Computed values

Crystal  Space group  Method  Result
YCu₂Au₄  I4/mmm  r2SCAN meta-GGA  average Bader volume per Y atom 14.4 Å³; average Bader volume per Cu atom 12.3 Å³; average Bader volume per Au atom 21.0 Å³
GdFe₅P₃  Pnma  r2SCAN meta-GGA  average Bader volume per Gd atom 15.4 Å³; average Bader volume per Fe atom 11.1 Å³; average Bader volume per P atom 16.8 Å³
NiRu2Ir9  P4/mmm  r2SCAN meta-GGA  average Bader volume per Ni atom 9.7 Å³; average Bader volume per Ru atom 12.3 Å³; average Bader volume per Ir atom 14.6 Å³
LiMnPuO₆  P3̄1c  r2SCAN+U  average Bader volume per Li atom 3.5 Å³; average Bader volume per Mn atom 6.7 Å³; average Bader volume per Pu atom 13.2 Å³; average Bader volume per O atom 13.5 Å³
TlAuS2  P4/mbm  r2SCAN+rVV10  average Bader volume per Tl atom 27.0 Å³; average Bader volume per Au atom 21.5 Å³; average Bader volume per S atom 24.2 Å³
Cs₃CeSc₂S₆  C2/m  r2SCAN+rVV10  average Bader volume per Cs atom 34.1 Å³; average Bader volume per Ce atom 20.2 Å³; average Bader volume per Sc atom 10.6 Å³; average Bader volume per S atom 31.0 Å³
Ti₅Sn₃  P6₃/mcm  r2SCAN meta-GGA  average Bader volume per Ti atom 13.4 Å³; average Bader volume per Sn atom 28.2 Å³
TiNb₂Sb  Ama2  r2SCAN meta-GGA  average Bader volume per Ti atom 11.8 Å³; average Bader volume per Nb atom 18.0 Å³; average Bader volume per Sb atom 24.8 Å³
TiTa3In2C2  P3m1  r2SCAN meta-GGA  average Bader volume per Ti atom 10.1 Å³; average Bader volume per Ta atom 14.6 Å³; average Bader volume per In atom 22.6 Å³; average Bader volume per C atom 11.7 Å³
BaAg₂Zn  R3m  r2SCAN meta-GGA  average Bader volume per Ba atom 31.0 Å³; average Bader volume per Ag atom 26.6 Å³; average Bader volume per Zn atom 21.6 Å³
CoNi₂Sn₄  R3̄m  r2SCAN meta-GGA  average Bader volume per Co atom 14.2 Å³; average Bader volume per Ni atom 14.7 Å³; average Bader volume per Sn atom 21.3 Å³
Cs₂HgGeCl₆  Fm3̄m  r2SCAN+rVV10  average Bader volume per Cs atom 37.4 Å³; average Bader volume per Hg atom 19.4 Å³; average Bader volume per Ge atom 15.0 Å³; average Bader volume per Cl atom 30.2 Å³
NaFe₃V₃O₁₂  P1  r2SCAN+U  average Bader volume per Na atom 9.1 Å³; average Bader volume per Fe atom 8.7 Å³; average Bader volume per V atom 7.5 Å³; average Bader volume per O atom 15.5 Å³
Mg₄Ga₂N  I4₁/amd  r2SCAN meta-GGA  average Bader volume per Mg atom 6.1 Å³; average Bader volume per Ga atom 33.8 Å³; average Bader volume per N atom 21.0 Å³
Ba₂Pt₄CuAs₃  P4̄m2  r2SCAN meta-GGA  average Bader volume per Ba atom 23.3 Å³; average Bader volume per Pt atom 22.5 Å³; average Bader volume per Cu atom 13.6 Å³; average Bader volume per As atom 18.4 Å³
RhSnBi  F4̄3m  r2SCAN meta-GGA  average Bader volume per Rh atom 20.9 Å³; average Bader volume per Sn atom 22.9 Å³; average Bader volume per Bi atom 25.8 Å³
LaFe₂Ga₃  Cmcm  r2SCAN meta-GGA  average Bader volume per La atom 23.4 Å³; average Bader volume per Fe atom 14.5 Å³; average Bader volume per Ga atom 18.0 Å³
Ta2TeS3  Imm2  r2SCAN+rVV10  average Bader volume per Ta atom 13.4 Å³; average Bader volume per Te atom 30.6 Å³; average Bader volume per S atom 24.1 Å³
Sr₂FeTeO₆  P1̄  r2SCAN+U  average Bader volume per Sr atom 16.0 Å³; average Bader volume per Fe atom 9.1 Å³; average Bader volume per Te atom 8.2 Å³; average Bader volume per O atom 13.1 Å³
12R-Cs₂NaCrF₆  -  r2SCAN+U  average Bader volume per Cs atom 32.5 Å³; average Bader volume per Na atom 8.0 Å³; average Bader volume per Cr atom 7.4 Å³; average Bader volume per F atom 14.9 Å³
Ca₇Ge₂NbN₉  P2₁/m  r2SCAN meta-GGA  average Bader volume per Ca atom 12.6 Å³; average Bader volume per Ge atom 9.1 Å³; average Bader volume per Nb atom 11.9 Å³; average Bader volume per N atom 17.6 Å³
V₃AlB₄  Pmmm  r2SCAN meta-GGA  average Bader volume per V atom 9.3 Å³; average Bader volume per Al atom 9.9 Å³; average Bader volume per B atom 9.0 Å³